Computed values

Calculations on ZnPtY2 (space group P21/m) with r²SCAN yield a nearest neighbours (Pt–Zn) of 2.80 Å and a nearest neighbours (Y–Pt) of 2.90 Å.
Calculations on YB2C (space group P42/mbc) with r²SCAN yield a nearest neighbours (B–C) of 1.60 Å and a nearest neighbours (Y–C) of 2.60 Å.
Calculations on AgPdSr2 (space group P21/m) with r²SCAN yield a nearest neighbours (Pd–Ag) of 2.83 Å and a nearest neighbours (Sr–Pd) of 3.23 Å.
With r2SCAN+rVV10, we obtain for C16H12O5Zn (space group P2/c) a nearest neighbours (H–O) of 0.99 Å, a nearest neighbours (H–C) of 1.08 Å, a nearest neighbours (C–O) of 1.27 Å, a nearest neighbours (C–C) of 1.35 Å and a nearest neighbours (Zn–O) of 1.95 Å.